DFT results

According to PBEsol+DMFT, Si substituting for Fe (next to 8 Fe) in D03 Fe3Ga in Fm-3m (16.7% Si) has a long-time d-shell moment in the paramagnet (maximum over sites) of 2.204 μB and a maximum instantaneous local moment of a d shell of 2.524 μB.
According to r²SCAN with HSE06 band edges, C on N's site in MgGa2SiN4 in I-42m has a ZPL energy for electron capture by the 0 charge state of 2.13 eV, a lattice reorganization energy λ (e⁻ capture, initial q = 0) of 0.63 eV, an average phonon energy for electron capture in charge state 0 of 74 meV, a lower-bound Huang-Rhys factor for capture of an electron by the defect with charge 0 of 8.6, a classical NMP barrier (e⁻ capture, initial charge state 0) of 0.88 eV and a PL peak position for radiative electron capture by the 0 charge state of 1.50 eV.